| Formula | Symmetry | Theory | Result |
|---|---|---|---|
| Li6PS5I | Cc | DFT (r2SCAN) | rms vibrational amplitude of S in the a direction at 298 K 0.122 Å; root-mean-square displacement of sulfur atoms along b at 298 K 0.123 Å; √⟨u_c²⟩ of S at 298 K 0.125 Å; rms vibrational amplitude of I in the a direction at 298 K 0.140 Å; root-mean-square displacement of iodine atoms along b at 298 K 0.143 Å; √⟨u_c²⟩ of I at 298 K 0.136 Å |
| Dy2CuB8O16 | P2_1/c | DFT (r2SCAN) | rms vibrational amplitude of Dy in the a direction at 298 K 0.055 Å; root-mean-square displacement of dysprosium atoms along b at 298 K 0.072 Å; √⟨u_c²⟩ of Dy at 298 K 0.072 Å; rms vibrational amplitude of Cu in the a direction at 298 K 0.062 Å; root-mean-square displacement of copper atoms along b at 298 K 0.064 Å; √⟨u_c²⟩ of Cu at 298 K 0.096 Å |